DFT results

formula  symmetry  functional  result
IrSc2  Fd-3m, cubic  r2SCAN  3d-projected electron count per Sc site in the occupied bands 1.8; Sc 3d-band center vs. E_F (occupied states) -1.80 eV; 5d-projected electron count per Ir site in the occupied bands 8.2; Ir 5d-band center vs. E_F (occupied states) -2.70 eV
ZnAu2Ba5  I4/mcm, tetragonal  r2SCAN  5p-projected electron count per Ba site in the occupied bands 6.0; Ba 5p-band center vs. E_F (occupied states) -14.56 eV; 5d-projected electron count per Au site in the occupied bands 9.8; Au 5d-band center vs. E_F (occupied states) -4.74 eV; 3d-projected electron count per Zn site in the occupied bands 10; Zn 3d-band center vs. E_F (occupied states) -7.08 eV
1T-NbTe2  P-3m1, trigonal  r2SCAN+rVV10  4d-projected electron count per Nb site in the occupied bands 4.3; Nb 4d-band center vs. E_F (occupied states) -2.65 eV; 5s-projected electron count per Te site in the occupied bands 1.8; Te 5s-band center vs. E_F (occupied states) -11.50 eV; 5p-projected electron count per Te site in the occupied bands 4.2; Te 5p-band center vs. E_F (occupied states) -3.18 eV
ZnAlF5·2H2O  Imma  r2SCAN  3d-projected electron count per Zn site in the occupied bands 10; VBM-referenced center of mass of the occupied Zn 3d partial DOS -2.70 eV; 3p-projected electron count per Al site in the occupied bands 0.5; VBM-referenced center of mass of the occupied Al 3p partial DOS -4.17 eV; 2p-projected electron count per O site in the occupied bands 5.1; VBM-referenced center of mass of the occupied O 2p partial DOS -3.12 eV
AmAl3CaO7  P21, monoclinic  r2SCAN  3p-projected electron count per Al site in the occupied bands 0.7; VBM-referenced center of mass of the occupied Al 3p partial DOS -4.83 eV; 6d-projected electron count per Am site in the occupied bands 1.1; VBM-referenced center of mass of the occupied Am 6d partial DOS -4.21 eV; 5f-projected electron count per Am site in the occupied bands 6.2; VBM-referenced center of mass of the occupied Am 5f partial DOS -0.48 eV
In2CoIO8  Cmmm, orthorhombic  r2SCAN  5p-projected electron count per I site in the occupied bands 1.4; VBM-referenced center of mass of the occupied I 5p partial DOS -6.91 eV; 2p-projected electron count per O site in the occupied bands 4.9; VBM-referenced center of mass of the occupied O 2p partial DOS -2.87 eV
SrRu4B4  P42/n  r2SCAN  4d-projected electron count per Ru site in the occupied bands 7.2; Ru 4d-band center vs. E_F (occupied states) -2.97 eV; 2p-projected electron count per B site in the occupied bands 2.4; B 2p-band center vs. E_F (occupied states) -4.00 eV
Ga4Pd3Y2  Cmce, orthorhombic  r2SCAN  4p-projected electron count per Ga site in the occupied bands 2.2; Ga 4p-band center vs. E_F (occupied states) -2.96 eV
Au2CuLi  P4/mmm, tetragonal  r2SCAN  3d-projected electron count per Cu site in the occupied bands 9.8; Cu 3d-band center vs. E_F (occupied states) -2.62 eV; 5d-projected electron count per Au site in the occupied bands 9.8; Au 5d-band center vs. E_F (occupied states) -4.77 eV
Mn2FeInC  P4/mmm  r2SCAN  3d-projected electron count per Mn site in the occupied bands 5.6; Mn 3d-band center vs. E_F (occupied states) -3.08 eV; 3d-projected electron count per Fe site in the occupied bands 6.6; Fe 3d-band center vs. E_F (occupied states) -2.80 eV; 5s-projected electron count per In site in the occupied bands 1.3; In 5s-band center vs. E_F (occupied states) -6.98 eV
CaIrCuSi2  I-4m2  r2SCAN  5d-projected electron count per Ir site in the occupied bands 8.3; Ir 5d-band center vs. E_F (occupied states) -3.43 eV; 3d-projected electron count per Cu site in the occupied bands 9.7; Cu 3d-band center vs. E_F (occupied states) -3.82 eV; 3p-projected electron count per Si site in the occupied bands 3.2; Si 3p-band center vs. E_F (occupied states) -3.84 eV
Co8Si  I4/mmm  r2SCAN  3d-projected electron count per Co site in the occupied bands 7.8; Co 3d-band center vs. E_F (occupied states) -2.95 eV; 3p-projected electron count per Si site in the occupied bands 3.3; Si 3p-band center vs. E_F (occupied states) -5.10 eV
CuPd4La  P-6m2, hexagonal  r2SCAN  3d-projected electron count per Cu site in the occupied bands 9.7; Cu 3d-band center vs. E_F (occupied states) -2.49 eV
SnPdRh  P63/mmc, hexagonal  r2SCAN  4d-projected electron count per Rh site in the occupied bands 8.5; Rh 4d-band center vs. E_F (occupied states) -2.38 eV; 4d-projected electron count per Pd site in the occupied bands 9.3; Pd 4d-band center vs. E_F (occupied states) -2.88 eV; 5s-projected electron count per Sn site in the occupied bands 1.3; Sn 5s-band center vs. E_F (occupied states) -8.26 eV
In5Ag5Ba2  Amm2, orthorhombic  r2SCAN  5p-projected electron count per In site in the occupied bands 2.6; In 5p-band center vs. E_F (occupied states) -2.80 eV
GaHCl2  C2/c, monoclinic  r2SCAN+rVV10  4s-projected electron count per Ga site in the occupied bands 1.0; VBM-referenced center of mass of the occupied Ga 4s partial DOS -5.61 eV; 4p-projected electron count per Ga site in the occupied bands 1.5; 1s-projected electron count per H site in the occupied bands 1.0; VBM-referenced center of mass of the occupied H 1s partial DOS -1.85 eV; 3p-projected electron count per Cl site in the occupied bands 5.4